Computed values

When orthorhombic SrZn2Ga5 (#71) is calculated with DFT-r2SCAN, the imaginary dielectric function ε_2 (interband only) at 0.5 eV is 40, the imaginary dielectric function ε_2 (interband only) at 0.75 eV is 40, the imaginary dielectric function ε_2 (interband only) at 1 eV is 67, the imaginary dielectric function ε_2 (interband only) at 1.25 eV is 83, the imaginary dielectric function ε_2 (interband only) at 1.5 eV is 61 and the imaginary dielectric function ε_2 (interband only) at 2 eV is 37. We ran DFT-r2SCAN on the (100) facet of tetragonal LaTh3Cr8Si8 (#123) and found that its surface energy σ is 1.86 J m⁻². When orthorhombic MoMnB3 (#63) is calculated with DFT-r2SCAN, the cell volume per atom is 8.6 A^3/atom. We ran DFT-r2SCAN on trigonal MgRh3Ga2 (#164) and found that its free-carrier plasma energy without interband screening is 4.74 eV, its lowest bare plasma energy over all polarisations is 3.74 eV, its lowest plasmon excitation energy is 18.88 eV, its solar-weighted absorptance of an optically thick sample is 45 %, its VLT (10 nm film) is 27 % and its spectral width of the indefinite-permittivity range is 0.00 eV. When monoclinic C6H12N2NiO6 (#4) is calculated with r2SCAN+U+rVV10, the magnetization is 0.10 T. When hexagonal Ho5NiPb3 (#193) is calculated with DFT-r2SCAN, the n(Pb 6p) per atom summed over filled states is 3.1 and the barycentre of the filled part of the Pb 6p band referenced to the Fermi energy is -2.22 eV. We ran r2SCAN+rVV10 on orthorhombic Ba2BiSnTe5 (#36) and found that its N(E_F) is 0.20 per eV per atom. When tetragonal Y5LiS8 (#82) is calculated with DFT-r2SCAN, the direction-averaged hole mass m_h (harmonic mean) is 0.626 m0 and the highest Gamma-point phonon wavenumber of the calculated cell is 321.6 cm^-1. When tetragonal CuAlAt4 (#82) is calculated with r2SCAN+rVV10, the magnitude of the Al quadrupole coupling constant is 0.728 MHz, the maximum aluminum nuclear quadrupole resonance (NQR) frequency is 0.218 MHz, the V_zz at the At nucleus is 92.9 ×10²¹ V/m² and the EFG asymmetry parameter η at the At site is 0.75. When orthorhombic TaW2Mo (#44) is calculated with DFT-r2SCAN, the ω_p is 6.51 eV, the root mean square (RMS) electron velocity on the Fermi surface is 8.52 ×10⁵ m/s, the λ × ρ_0 is 10.8 ×10⁻¹⁶ Ω m², the minimum plasma energy ħω_p is 6.21 eV, the plasma frequency along the direction where it is highest is 6.73 eV and the ρλ along the most favorable axis is 10.3 ×10⁻¹⁶ Ω m². When orthorhombic MnRu3Co2 (#38) is calculated with DFT-PBEsol, the cell volume per atom is 11.8 A^3/atom. When NiSi3P4 (I-42m) is calculated with HSE06 with spin–orbit coupling, the intrinsic Seebeck coefficient along the a axis at 600 K is 11 uV/K, the intrinsic Seebeck coefficient along the a axis at 900 K is -1 uV/K, the S_c (undoped, 600 K) is 157 uV/K and the S_c (undoped, 900 K) is 64 uV/K. When RbTl2PaF8 (I-4m2) is calculated with DFT-r2SCAN, the cell volume per atom is 19.4 A^3/atom. When M-Nb2O5 (#139) is calculated with DFT-r2SCAN, the effective mass of holes in the c direction is 4.4 m0. We ran r2SCAN+D3(BJ) on HfSnS3Te (P3m1) and found that its lowest ω_opt(Γ) (< 0 if imaginary) is 17.88 cm^-1. We ran DFT-r2SCAN on monoclinic LiUO2(BO3) (#14) and found that its high-frequency edge of the phonon DOS is 1401 cm^-1, its ω_LO,max at Γ is 1401 cm^-1, its centroid of the phonon DOS is 453 cm^-1, its Debye temperature from the first moment of the phonon density of states is 870 K, its width of the widest forbidden frequency range between phonon bands is 193 cm^-1 and its zero-point vibrational energy (ZPVE) is 84.3 meV atom⁻¹.